First-principles data

Compound & Symmetry & Method & Remark & Result \\
\hline
TlCaPS₄ & P2₁/m & r²SCAN+rVV10 & - & energy above hull 0.0 meV/atom; cohesive energy 3.97 eV/atom; density 3.95 g/cm³; formation energy with spin-orbit coupling -1.032 eV/atom \\
manganese(III) metaphosphate & Cc & r²SCAN+U & - & energy above hull 23 meV/atom; density 2.68 g/cm³ \\
C₂₄H₄₄N₂O₄ & P1̄ & r²SCAN+rVV10 & - & energy above hull 87 meV/atom; cohesive energy 4.43 eV/atom; density 1.20 g/cm³ \\
Ag₅CuF₈ (silver copper fluoride) & I4̄ & r²SCAN+U & - & energy above hull 15 meV/atom; density 6.86 g/cm³ \\
Cs₂VBr₅Cl & Fmm2 & r²SCAN+U+rVV10 & - & energy above hull 8 meV/atom; density 4.30 g/cm³ \\
C₁₀H₂₂N₄S₂ & P2₁/c & r²SCAN+rVV10 & - & energy above hull 140 meV/atom; cohesive energy 4.18 eV/atom; density 1.23 g/cm³ \\
SnVSbO₆ & P3̄1c & r²SCAN+U & - & energy above hull 81 meV/atom; density 6.38 g/cm³; formation energy with spin-orbit coupling -1.963 eV/atom \\
CsInAl₂I₈ (cesium indium aluminum iodide) & R3̄ & r²SCAN+rVV10 & - & energy above hull 12 meV/atom; cohesive energy 2.81 eV/atom; density 4.20 g/cm³; formation energy with spin-orbit coupling -0.910 eV/atom \\
Ba₂CeGaS₅ (barium cerium gallium sulfide) & Cmc2₁ & r²SCAN+rVV10 & - & energy above hull 27 meV/atom; cohesive energy 5.06 eV/atom; density 4.42 g/cm³ \\
KNa₂AsS₄ & I4̄2m & r²SCAN+rVV10 & - & energy above hull 9 meV/atom; cohesive energy 3.28 eV/atom; density 2.36 g/cm³ \\
BSeF & R3m & r²SCAN+rVV10 & - & energy above hull 30 meV/atom; cohesive energy 4.72 eV/atom; density 3.80 g/cm³ \\
FePdBr₅ (iron palladium bromide) & C2/c & r²SCAN+U+rVV10 & - & energy above hull 126 meV/atom; density 4.34 g/cm³ \\
KEr₂CuSe₄ (potassium erbium copper selenide) & Cmcm & r2SCAN meta-GGA & 4f levels left out & energy above hull 0.0 meV/atom; density 6.25 g/cm³ \\
Li₂MgZrTe₄ (lithium magnesium zirconium telluride) & P2/m & r²SCAN+rVV10 & - & energy above hull 35 meV/atom; cohesive energy 3.69 eV/atom; density 5.15 g/cm³; formation energy with spin-orbit coupling -1.053 eV/atom \\
K3ErSi3O8(OH)2 & Pnma & r2SCAN meta-GGA & 4f levels left out & energy above hull 0.0 meV/atom; density 3.41 g/cm³ \\
CuMgGe₂O₆ & C2/c & r²SCAN+U & - & energy above hull 19 meV/atom; density 4.97 g/cm³ \\